DFT results

r2SCAN run on Sc₂Zr₃N₄ (space group P-3m1), oxygen interstitial (Oᵢ) (remark: with one N atom pushed out of its site) finished: volume that one added O atom takes up = -1.9 Å³